Simulation summary

When a (111)-oriented surface of RbTiO3 (C2/m, No. 12) is calculated with DFT-r2SCAN, the specific surface energy is 0.46 J/m2.
We ran DFT-r2SCAN on a (113)-oriented surface of Mn2Co4SbAs (P4/mmm, No. 123) and found that its specific surface energy is 1.69 J/m2.
When the (0001) surface of Sc2MgIr2Sb2 (R-3m) is calculated with DFT-r2SCAN, the specific surface energy is 0.85 J/m2.
When a (001)-oriented surface of Ag5(PO4)Te (P4/nmm, No. 129) (terminated by Te over 4 Ag) is calculated with DFT-r2SCAN, the specific surface energy is 0.29 J/m2.
When the (11-1) surface of SnSi2O6 (C2/c) (ending in O over Si) is calculated with DFT-r2SCAN, the specific surface energy is 1.14 J/m2.
When a (001)-oriented surface of SrZrSe3 (Pnma, No. 62) (terminated by Se over Sr) is calculated with r²SCAN+rVV10, the specific surface energy is 0.59 J/m2.
We ran DFT-r2SCAN on a (100)-oriented surface of KTlSe3 (P2_1/c, No. 14) and found that its specific surface energy is 0.08 J/m2.
When a (12-31)-oriented surface of Nb7Ru6B8 (P6/m, No. 175) is calculated with DFT-r2SCAN, the specific surface energy is 2.85 J/m2.
We ran PET-OMAD-S (machine-learned potential) on a (11-20)-oriented surface of La2Y3 (R-3m, No. 166) (7.2 Å film) and found that its specific surface energy is 0.80 J/m2.
We ran DFT-r2SCAN on a (100)-oriented surface of Pt3Ge2 (Cmcm, No. 63) (terminated by Pt3Ge2 over Pt3Ge2) and found that its specific surface energy is 1.15 J/m2.
When a (111)-oriented surface of Al5Sb3Te3 (Cm, No. 8) is calculated with r²SCAN+rVV10 (remark: may be polar), the specific surface energy is 0.73 J/m2.
When a (0001)-oriented surface of Mg2Ga2Se5 (P-3m1, No. 164) is calculated with r²SCAN+rVV10, the specific surface energy is 0.13 J/m2.
We ran DFT-r2SCAN on a (110)-oriented surface of ScMgCu4 (F-43m, No. 216) and found that its specific surface energy is 1.65 J/m2.
We ran DFT-HSE06 on a (110)-oriented surface of BaScAuTe3 (Cmcm, No. 63) (4.2 Å film) (remark: doubtful: it includes the strain energy of another functional's geometry) and found that its specific surface energy is 0.45 J/m2.
We ran DFT-r2SCAN on a (112)-oriented surface of Sr2La2Cr3SbO12 (C2/m, No. 12) and found that its specific surface energy is 1.48 J/m2.
We ran rev-vdW-DF2 on a (010)-oriented surface of CaPtAl (Pbcm, No. 57) (7.5 Å film) (remark: doubtful: it includes the strain energy of another functional's geometry) and found that its specific surface energy is 1.43 J/m2.
When a (010)-oriented surface of Hg3TeSe2 (Cc, No. 9) is calculated with r²SCAN+rVV10, the specific surface energy is 0.26 J/m2.
We ran DFT-r2SCAN on a (110)-oriented surface of Ag2PdF6 (P4_2/mnm, No. 136) (terminated by F over 2 F) and found that its specific surface energy is 0.31 J/m2.
We ran r²SCAN+rVV10 on a (010)-oriented surface of Sb2Se3 (P2_1/c, No. 14) and found that its specific surface energy is 0.20 J/m2.
When a (0001)-oriented surface of Hf2Ta2Al3 (P6/mmm, No. 191) is calculated with DFT-r2SCAN, the specific surface energy is 2.30 J/m2.
We ran r²SCAN+rVV10 on a (01-12)-oriented surface of Ag2PtF6 (R-3, No. 148) (terminated by F over Ag) and found that its specific surface energy is 0.40 J/m2.
We ran DFT-r2SCAN on a (01-15)-oriented surface of BaLaMgRuO6 (R3, No. 146) (remark: may be polar) and found that its specific surface energy is 1.30 J/m2.
When a (0001)-oriented surface of ZnGaAl2 (R3m, No. 160) is calculated with r²SCAN+rVV10, the specific surface energy is 0.80 J/m2.
When the (010) surface of BaSI (C2/m) (12.7 Å film) is calculated with PET-OMat-S (machine-learned potential), the specific surface energy is 0.22 J/m2.